InSbO4 in P21/c, In on Sb's site, in the growth that favours it most / r²SCAN with HSE06 band edges (remark: further charges may be stable) / formation energy with Fermi level at valence band top (charge 0) 4.90 eV / formation energy with Fermi level at valence band top (charge -1) 4.98 eV / formation energy with Fermi level at valence band top (charge -2) 6.62 eV
Zn2SnSiN4 in Pmn21, Al on Si's site, in equilibrium with the phases into which the crystal would decompose / r²SCAN with HSE06 band edges (remark: further charges may be stable) / formation energy with Fermi level at valence band top (charge -1) 2.07 eV
CdGa₄Sb₄Se in R3m, No. 160, Li substituting for Cd, in the growth that favours it most / r²SCAN+rVV10 with HSE06 band edges / formation energy with Fermi level at valence band top (charge 0) 0.53 eV / formation energy with Fermi level at valence band top (charge -1) 0.56 eV
CaAs₂O₆ in P-31m, No. 162, O vacancy, in the growth that favours it most / r²SCAN with HSE06 band edges (remark: further charges may be stable) / formation energy with Fermi level at valence band top (charge +2) -3.44 eV / formation energy with Fermi level at valence band top (charge +1) -0.44 eV / formation energy with Fermi level at valence band top (charge 0) 2.44 eV / formation energy with Fermi level at valence band top (charge -1) 6.98 eV / formation energy with Fermi level at valence band top (charge -2) 11.93 eV
Cu₂InGaTe₂Se₂ in C2, No. 5, N substituting for Se, in the growth that favours it most / r²SCAN+rVV10 with HSE06 band edges / formation energy with Fermi level at valence band top (charge 0) 2.59 eV / formation energy with Fermi level at valence band top (charge -1) 2.62 eV
silver tungstate (Ag₂WO₄) in Pnnm, No. 58, Ag vacancy, site 4e at 0 0 0.28, in equilibrium with the phases into which the crystal would decompose / r²SCAN with HSE06 band edges (remark: further charges may be stable) / formation energy with Fermi level at valence band top (charge 0) 1.18 eV / formation energy with Fermi level at valence band top (charge -1) 1.66 eV
Aurivillius-phase strontium bismuth niobate in Cmc2₁, No. 36, N substituting for O, site 8b at 0.08 0.48 0.2, in the growth that favours it most / r²SCAN with HSE06 band edges (remark: further charges may be stable) / formation energy with Fermi level at valence band top (charge +3) -0.26 eV / formation energy with Fermi level at valence band top (charge +2) 1.17 eV / formation energy with Fermi level at valence band top (charge +1) 2.67 eV / formation energy with Fermi level at valence band top (charge 0) 3.94 eV / formation energy with Fermi level at valence band top (charge -1) 5.18 eV
Cd(HF)(AsF₆)₂ in P2₁/c, No. 14, In substituting for Cd, in the growth that favours it most / r²SCAN with HSE06 band edges / formation energy with Fermi level at valence band top (charge +1) -3.85 eV / formation energy with Fermi level at valence band top (charge 0) 1.67 eV / formation energy with Fermi level at valence band top (charge -1) 7.21 eV
ordered ZnTe₀.₁₂₅Se₀.₈₇₅ in F-43m, No. 216, Te-on-Zn antisite, site 16e at 0.62 0.62 0.62, in the growth that favours it most / r²SCAN with HSE06 band edges (remark: further charges may be stable) / formation energy with Fermi level at valence band top (charge +2) 1.42 eV / formation energy with Fermi level at valence band top (charge +1) 1.63 eV / formation energy with Fermi level at valence band top (charge 0) 2.29 eV / formation energy with Fermi level at valence band top (charge -1) 4.08 eV / formation energy with Fermi level at valence band top (charge -2) 6.18 eV
Lu3B5O12 in Pmna, interstitial H, in the growth that favours it most / r²SCAN with HSE06 band edges / formation energy with Fermi level at valence band top (charge +1) -2.42 eV / formation energy with Fermi level at valence band top (charge -1) 7.62 eV
GaAlP2 in R3m, P on Ga's site, in the growth that favours it most / r²SCAN with HSE06 band edges / formation energy with Fermi level at valence band top (charge +2) -0.41 eV / formation energy with Fermi level at valence band top (charge +1) 0.72 eV / formation energy with Fermi level at valence band top (charge 0) 2.06 eV / formation energy with Fermi level at valence band top (charge -1) 4.17 eV / formation energy with Fermi level at valence band top (charge -2) 6.69 eV
calcium thiocyanate (Ca(SCN)₂) in C2/c, No. 15, Li substituting for Ca, in equilibrium with the phases into which the crystal would decompose / r²SCAN with HSE06 band edges (remark: further charges may be stable) / formation energy with Fermi level at valence band top (charge 0) 1.41 eV / formation energy with Fermi level at valence band top (charge -1) 2.44 eV
cubic barium fluoride in Fm-3m, No. 225, Sr substituting for Ba, in the growth that favours it most / r²SCAN with HSE06 band edges / formation energy with Fermi level at valence band top (charge +1) -2.02 eV / formation energy with Fermi level at valence band top (charge 0) 0.00 eV / formation energy with Fermi level at valence band top (charge -1) 8.43 eV / formation energy with Fermi level at valence band top (charge -3) 26.25 eV
NaCl-type rubidium hydride, H vacancy, in equilibrium with the phases into which the crystal would decompose / r²SCAN+rVV10 with HSE06 band edges / formation energy with Fermi level at valence band top (charge +1) -1.92 eV / formation energy with Fermi level at valence band top (charge 0) 0.48 eV / formation energy with Fermi level at valence band top (charge -1) 4.39 eV
high-temperature monoclinic bismuth phosphate, Tb substituting for Bi, in the growth that favours it most / r²SCAN with HSE06 band edges (remark: further charges may be stable) / formation energy with Fermi level at valence band top (charge 0) 0.47 eV
TaVO5 in P21/c, Cl on O's site, site 4e at 0.42 0.24 0.55, in the growth that favours it most / r²SCAN with HSE06 band edges (remark: further charges may be stable) / formation energy with Fermi level at valence band top (charge +1) -1.76 eV / formation energy with Fermi level at valence band top (charge 0) 1.09 eV
Cd₂BeO₃ in Cmc2₁, No. 36, C substituting for O, site 8b at 0.14 0.19 0.55, in the growth that favours it most / r²SCAN with HSE06 band edges (remark: further charges may be stable) / formation energy with Fermi level at valence band top (charge +4) -2.87 eV
baghdadite (Ca₃ZrSi₂O₉), Ho substituting for Ca, site 4e at 0.12 0.17 0.09, in the growth that favours it most / r²SCAN with HSE06 band edges (remark: further charges may be stable) / formation energy with Fermi level at valence band top (charge +1) -4.13 eV / formation energy with Fermi level at valence band top (charge 0) 0.77 eV / formation energy with Fermi level at valence band top (charge -1) 7.71 eV
Mg2VN3 in Cmc21, Mg vacancy, in the growth that favours it most / r²SCAN with HSE06 band edges / formation energy with Fermi level at valence band top (charge +3) 3.15 eV / formation energy with Fermi level at valence band top (charge 0) 6.21 eV / formation energy with Fermi level at valence band top (charge -1) 6.43 eV / formation energy with Fermi level at valence band top (charge -2) 7.52 eV
smithsonite (zinc carbonate), Al substituting for Zn, in the growth that favours it most / r²SCAN with HSE06 band edges (remark: further charges may be stable) / formation energy with Fermi level at valence band top (charge +1) -2.50 eV
SrSn₂Cl₆·5H₂O in C2/c, No. 15, Er substituting for Sn, in equilibrium with the phases into which the crystal would decompose / r²SCAN+rVV10 with HSE06 band edges / formation energy with Fermi level at valence band top (charge +1) -0.48 eV / formation energy with Fermi level at valence band top (charge 0) 3.09 eV / formation energy with Fermi level at valence band top (charge -1) 6.01 eV
K₂SrP₄O₁₂ in I-4, No. 82, interstitial H, in the growth that favours it most / r²SCAN with HSE06 band edges / formation energy with Fermi level at valence band top (charge +1) -2.41 eV / formation energy with Fermi level at valence band top (charge -1) 6.22 eV
Mg₃WN₄ in Pmn2₁, No. 31, W-on-N antisite, site 2a at 0 0.83 0.14, in the growth that favours it most / r²SCAN with HSE06 band edges (remark: further charges may be stable) / formation energy with Fermi level at valence band top (charge +1) 4.84 eV / formation energy with Fermi level at valence band top (charge 0) 8.49 eV / formation energy with Fermi level at valence band top (charge -1) 11.73 eV / formation energy with Fermi level at valence band top (charge -2) 15.76 eV / formation energy with Fermi level at valence band top (charge -3) 20.42 eV
HgRh₂Se₄ in Fd-3m, No. 227, Rh vacancy, in the growth that favours it most / r²SCAN with HSE06 band edges / formation energy with Fermi level at valence band top (charge +1) 2.20 eV / formation energy with Fermi level at valence band top (charge 0) 2.61 eV / formation energy with Fermi level at valence band top (charge -1) 2.76 eV / formation energy with Fermi level at valence band top (charge -2) 3.54 eV / formation energy with Fermi level at valence band top (charge -3) 4.45 eV
CsK₂Ho(PO₄)₂ in P-3m1, No. 164, O vacancy, site 2d at 1/3 2/3 0.92, in the growth that favours it most / r²SCAN with HSE06 band edges (remark: further charges may be stable) / formation energy with Fermi level at valence band top (charge +2) -3.33 eV / formation energy with Fermi level at valence band top (charge +1) -1.87 eV / formation energy with Fermi level at valence band top (charge 0) 0.65 eV
Bi2Se3 in C2/m, interstitial H, in the growth that favours it most / r²SCAN+rVV10 with HSE06 band edges / formation energy with Fermi level at valence band top (charge +1) 0.40 eV / formation energy with Fermi level at valence band top (charge 0) 1.24 eV / formation energy with Fermi level at valence band top (charge -1) 2.42 eV
CdGaPS in R3m, Eu on Cd's site, in the growth that favours it most / r²SCAN with HSE06 band edges / formation energy with Fermi level at valence band top (charge +1) 1.22 eV / formation energy with Fermi level at valence band top (charge 0) 1.77 eV
V2O3(SeO4)2 in C2/c, interstitial H, in equilibrium with the phases into which the crystal would decompose / r²SCAN with HSE06 band edges / formation energy with Fermi level at valence band top (charge +1) -1.68 eV / formation energy with Fermi level at valence band top (charge 0) 0.76 eV / formation energy with Fermi level at valence band top (charge -1) 5.44 eV
Sc₆MoO₁₂ in R-3, No. 148, Sc vacancy, in the growth that favours it most / r²SCAN with HSE06 band edges / formation energy with Fermi level at valence band top (charge +3) 1.35 eV / formation energy with Fermi level at valence band top (charge +2) 2.13 eV / formation energy with Fermi level at valence band top (charge +1) 3.50 eV / formation energy with Fermi level at valence band top (charge 0) 4.99 eV / formation energy with Fermi level at valence band top (charge -3) 9.77 eV
Cu₂GaAlSe₂S₂ in C2, No. 5, F substituting for S, in the growth that favours it most / r²SCAN with HSE06 band edges / formation energy with Fermi level at valence band top (charge +1) 1.01 eV / formation energy with Fermi level at valence band top (charge -1) 3.53 eV
BiNbO4 in P-1, interstitial Bi, in the growth that favours it most / r²SCAN with HSE06 band edges (remark: further charges may be stable) / formation energy with Fermi level at valence band top (charge +3) -3.40 eV / formation energy with Fermi level at valence band top (charge +2) -0.23 eV / formation energy with Fermi level at valence band top (charge +1) 2.32 eV
Ge₂ON₂ in Cmc2₁, No. 36, C substituting for O, in equilibrium with the phases into which the crystal would decompose / r²SCAN with HSE06 band edges (remark: further charges may be stable) / formation energy with Fermi level at valence band top (charge +1) 2.25 eV / formation energy with Fermi level at valence band top (charge 0) 3.44 eV / formation energy with Fermi level at valence band top (charge -1) 7.04 eV